DFT (PBEsol) gives In$_{2}$NP (space group R3m) a unit cell volume (hexagonal axes, 12 atoms) of 241.8 Å³.

r2SCAN meta-GGA gives SrBaHfTiO$_{6}$ (space group P4/mmm) a volume of the conventional unit cell of 266.0 Å³, a number of atoms in the cell of 20 and a volume per atom of 13.30 Å³.

HSE06 hybrid DFT predicts that SrMgZn$_{2}$F$_{8}$ (space group Cmmm) has a volume of the unit cell (Z = 2) of 317.6 Å³.

r2SCANh predicts that Cd4ZnO5 (space group R3m) has a unit cell volume (hexagonal axes, 30 atoms) of 457.2 Å³.

HSE06 hybrid DFT predicts that Nb$_{2}$Ni$_{3}$Co (space group R$\bar{3}$m) has a cell volume (hexagonal axes, 18 atoms) of 225.8 Å³ and a volume per atom of 12.55 Å³.

r2SCAN+U gives copper monofluoride (CuF) (space group Pnma) a unit cell volume of 92.88 Å³ and a number of formula units Z of 4.

r2SCAN meta-GGA gives ordered NiSi$_{0.25}$Ge$_{0.75}$ (space group Pm) a unit cell volume (8 atoms) of 103.5 Å³.

DFT-LDA predicts that PtNi$_{2}$Pb (space group I$\bar{4}$m2) has a unit cell volume of 113.3 Å³, a number of formula units Z of 2 and a volume per atom of 14.16 Å³.

r2SCAN meta-GGA gives DyRhBi (space group P$\bar{6}$2m) a cell volume (9 atoms) of 198.5 Å³.

r2SCAN+D3(BJ) gives Al$_{8}$As$_{3}$PSb$_{4}$ (space group I$\bar{4}$m2) a volume of the unit cell of 811.4 Å³, a number of formula units Z of 2 and a volume per atom of 25.36 Å³.

PET-OMat-S (machine-learned potential) gives KSnH$_{3}$ (space group Pm$\bar{3}$m) a unit cell volume of 83.42 Å³ and a number of formula units Z of 1.

r2SCAN meta-GGA gives Mg$_{2}$Pd$_{6}$Ag (space group P4$_{2}$/mnm) a conventional cell volume of 277.9 Å³ and a number of atoms in the cell of 18.

HSE06+D3(BJ) predicts that Hf3TiN4Br4 (space group Pm) has a volume of the unit cell of 206.3 Å³ and a number of formula units Z of 1.

HSE12s gives Hf5Cr (space group Cmmm) a volume of the unit cell of 252.2 Å³ and a number of formula units Z of 2.

DFT (PBEsol) predicts that Be$_{2}$Zn$_{5}$S$_{5}$Se$_{2}$ (space group R3m) has a unit cell volume (hexagonal axes, 42 atoms) of 784.1 Å³ and a volume per atom of 18.67 Å³.

r2SCAN meta-GGA gives Hf$_{3}$Si$_{3}$As$_{2}$Te (space group Pnma) a cell volume V of 671.0 Å³ and a number of atoms in the cell of 36.